Computed values

We ran r2SCAN+rVV10 with HSE06 band edges on Pm-3m LuPd(110) on P41212 SiO2(100) (remark: this method failed a lab check: a barrier's change between two metals on one substrate) and found that its n-SBH is 2.57 eV and its p-SBH is 4.98 eV. When the ScSi/InAs(110) metal-semiconductor junction is calculated with r2SCAN with HSE06 band edges (remark: this method failed a lab check: a barrier's change between two contacts on one III–V crystal; this method failed a lab check: a barrier's change between two nitrides or other such compounds on Si or Ge), the n-SBH is -0.38 eV and the p-SBH is 0.63 eV. We ran r2SCAN+rVV10 with HSE06 band edges on Pm-3m TbHg(110) on F-43m YNiBi(110) (remark: this method failed a lab check: a barrier's change between two metals on one substrate; 4f levels left out) and found that its n-SBH is 0.12 eV and its p-SBH is 0.10 eV. We ran r2SCAN with HSE06 band edges on ScSi on Si(111), with segregated Au (remark: this method failed its lab check) and found that its n-SBH is 0.48 eV and its p-SBH is 0.64 eV.